DFT results

Within HSE06, ScNaSiS4 (P21/m, No. 11) is found to have a calculated bandgap of 2.94 eV. CrCa3N4 (Pmn21, No. 31) was studied in r2SCAN, where its average Bader volume per Ca atom equals 13.4 Å³, its average Bader volume per Cr atom equals 8.0 Å³ and its average Bader volume per N atom equals 18.9 Å³. Ba2B4Se13 (P21/c) was studied in r2SCAN, where its me* equals 1.40 mₑ. La2MgCa (Pmm2, No. 25) was studied in r2SCAN, where its lattice constant a equals 3.700 Å, its unit cell dimension b equals 4.921 Å, its lattice constant c equals 7.535 Å, its density ρ equals 4.142 g cm⁻³ and its nearest-neighbor distance averaged over all atoms equals 3.470 Å. Within r2SCAN, CaMg6Ga (Amm2) is found to have an abs. cross section per particle volume (small sphere in water, 400–700 nm) of 10 μm²/μm³ and an abs. cross section per particle volume (small sphere in water, 700–1350 nm) of 1.9 μm²/μm³. Sc4Sb3Te (Cmmm, No. 65) was studied in r2SCAN, where its net magnetic moment μ equals 0.00 Bohr magnetons per atom. Within r2SCAN, K2C6F (P-3m1, No. 164) is found to have a smallest principal plasma frequency ħω_p of 1.27 eV, a second-highest principal plasma energy divided by the highest of 1, a flat-surface absorptance averaged over the solar spectrum of 45 %, a T_vis (daylight, 10 nm thick film) of 90 %, a Q_LSP (−ε′/ε″) at 633 nm of 1.94 and a reflectance at 633 nm of 60 %. Within PBEsol, LaCeAu2Sb2Bi2 (Pmm2, No. 25) (1/1 superlattice) is found to have a net magnetic moment μ of 0.04 Bohr magnetons per atom.